amorphous B55Al24Ge12Si9 oxide / r2SCAN+rVV10 (remark: a learned potential made the glass; the cells have voids) / longitudinal sound speed cL: 4.71 km s⁻¹ / transverse sound velocity vt: 2.70 km s⁻¹
amorphous Si0.83B0.17O0.59N0.88 / r2SCAN+rVV10 (remark: a learned potential made the glass; the cells have voids) / longitudinal sound speed cL: 8.67 km s⁻¹ / transverse sound velocity vt: 5.01 km s⁻¹